r2SCAN gives RuCo2NiAl2 [P3m1] an average DOS within approximately ±0.2 eV of the Fermi level of 0.585 states/eV per atom, an electron spin polarization in an energy window around EF of -43.41 % and a maximum local spin moment of 1.242 μB.

r2SCAN gives ZrCu4Cd [F-43m] an average DOS within approximately ±0.2 eV of the Fermi level of 0.203 states/eV per atom, a GH of 68.39 GPa, a Hill Young's modulus EH of 176.8 GPa, a C11 of 215.4 GPa, a C12 of 105.5 GPa and a C44 of 79.18 GPa.

HSE06 predicts that the (110) surface plane of WMo2Co2 [I4mm] (4.4 Å thick) has an average DOS within approximately ±0.2 eV of the Fermi level of 0.529 states/eV per atom, an electron spin polarization in an energy window around EF of -21.51 % and a maximum local spin moment of 1.818 μB.

LDA gives the (100) surface plane of NbSn2 [I4/mmm] (9.1 Å thick) an average DOS within approximately ±0.2 eV of the Fermi level of 0.855 states/eV per atom.

HSE06 gives a (010) thin film of TiCoNi2Al2 (around 12 Å in thickness, indices relative to the ordered structure's axes, outermost Al exchanged for Si) an average DOS within approximately ±0.2 eV of the Fermi level of 0.405 states/eV per atom.

HSE06 predicts that 1T-PdSe2 ([0001] axis strained by +2.4%, remaining dimensions unchanged) has an average DOS within approximately ±0.2 eV of the Fermi level of 0.292 states/eV per atom and an average Fermi velocity of 4.556 10⁵ m/s.

GAM predicts that Ba4Ni [Fdd2] ((001) plane strained biaxially by +2%, remaining dimensions unchanged) has an average DOS within approximately ±0.2 eV of the Fermi level of 0.951 states/eV per atom, an energy relative to the unstrained structure of 2.957 meV/atom and a direction-averaged in-plane stress σip (positive for tension) of 0.546 GPa.

HSE06 gives MgZrIrCo [F-43m] ((110) plane strained biaxially by +3%, remaining dimensions unchanged) an average DOS within approximately ±0.2 eV of the Fermi level of 0.100 states/eV per atom, an energy relative to the unstrained structure of 32.64 meV/atom and a direction-averaged in-plane stress σip (positive for tension) of 10.59 GPa.

HISS predicts that Zr6PtCu [Pm-3] has an average DOS within approximately ±0.2 eV of the Fermi level of 0.515 states/eV per atom.

r2SCAN+SOC predicts that SrCaAu2Zn [Imm2] (+2% [001] uniaxial strain) has an average DOS within approximately ±0.2 eV of the Fermi level of 0.433 states/eV per atom, an energy relative to the unstrained structure of 1.940 meV/atom and a longitudinal stress in uniaxial tension (+) or compression (−) of 1.256 GPa.

r2SCAN-L gives Hg2Sn2S3Te [P4mm] an average DOS within approximately ±0.2 eV of the Fermi level of 0.323 states/eV per atom.

LDA gives TiNbCuAl5 [P4/mmm] an average DOS within approximately ±0.2 eV of the Fermi level of 0.739 states/eV per atom.